Zr5IrIn4 [P4/mmm] was studied in PET-OMat-S (machine-learned potential), where its bulk modulus equals 101 GPa.